formula; symmetry; functional; result
zinc gallium sulfide (ZnGa2S4); R3m; MACE-MPA-0+D3(BJ) (machine-learned potential); "cell volume V (hexagonal axes) 417.4 Å³; number of atoms in the cell 21; volume per atom 19.88 Å³"
Be2N3P; Cmc2_1; r2SCAN meta-GGA; "cell volume V 187.4 Å³; number of formula units Z 4; volume per atom 7.810 Å³"
BFe6Si; P2_1/m; r2SCAN meta-GGA; "cell volume V 177.3 Å³; number of formula units Z 2"
nickel palladium fluoride (NiPdF4); P2_1/c; r²SCAN+U; "cell volume V (12 atoms) 136.2 Å³; volume per atom 11.35 Å³"